First-principles data

We ran HSE06 on the (100) surface of Pb3SnTe4 (Pm-3m) (ending in PbSnTe2 over Pb2Te2, from the bulk band edges) and found that its surface electron affinity is 3.73 eV.

When the (001) facet of KNaGdNbO$_5$ (P4/nmm) (outermost layer half a plane of K, subsurface O, from the bulk band edges) is calculated with HSE06, the surface electron affinity is -0.04 eV.

We ran r2SCAN+rVV10 on the (01$\bar{1}$5) facet of BiSiTe$_3$ (R$\bar{3}$) (outermost layer Te, subsurface Te, Bi, Si and Te, from the bulk band edges) and found that its surface electron affinity is 4.03 eV.

We ran BEEF-vdW on a two-dimensional crystal of BiSb$_2$GaTe$_6$ (Cm) (2L) and found that its surface electron affinity is 4.54 eV.